First-principles data

Compound; Symmetry; Method; Result
Hf2SiGeO8; No. 119; revTPSS; "unit-cell volume 269.7 Å³; number of atoms in the cell 24"
Sr2PtTeO6; No. 87; SevenNet-l3i5 (machine-learned potential); "conventional cell volume 278.0 Å³; number of atoms in the cell 20; volume per atom 13.90 Å³"
TlCuMgCdS4; I-4; r2SCAN+rVV10; conventional cell volume (16 atoms) 364.6 Å³
YCo; No. 194; HSE06 hybrid DFT; "cell volume 87.58 Å³; number of atoms in the cell 4; volume per atom 21.90 Å³"
ZrPdSi; No. 189; r2SCAN meta-GGA; "unit-cell volume (9 atoms) 148.4 Å³; volume per atom 16.49 Å³"
Hf2ZrC3; No. 164; PET-OMAD-S (machine-learned potential); "cell volume 74.43 Å³; number of atoms in the cell 6"
Pd2Au8Zn; No. 12; r2SCAN meta-GGA; "cell volume V 367.0 Å³; number of formula units Z 2"
Mn4N3; P4/mmm; r2SCAN meta-GGA; "unit-cell volume 70.91 Å³; number of formula units Z 1; volume per atom 10.13 Å³"
RbCuCl3; No. 15; r2SCAN+U; "unit cell volume 1036 Å³; number of atoms in the cell 40; volume per atom 25.91 Å³"
Tl2BeCl4; No. 11; r2SCAN+rVV10; "unit cell volume 362.6 Å³; number of atoms in the cell 14"
Y4Ru3In; No. 123; r2SCAN meta-GGA; "volume of the conventional unit cell 169.5 Å³; number of atoms in the cell 8; volume per atom 21.19 Å³"
Ga4SbAs2P; No. 31; r2SCAN+rVV10; "cell volume 370.9 Å³; number of formula units Z 2; volume per atom 23.18 Å³"
SrRuFeP2; No. 119; MS-B86bl; "conventional cell volume (10 atoms) 176.5 Å³; volume per atom 17.65 Å³"
monoclinic RbTaO3; C2/m; SevenNet-l3i5 (machine-learned potential); conventional cell volume (Z = 8) 690.9 Å³
hcp Cd; -; DFT (PBEsol); volume of the unit cell (2 atoms) 41.99 Å³
gamma'-MoC; No. 194; DFT (PBEsol); "unit-cell volume 81.80 Å³; number of formula units Z 4"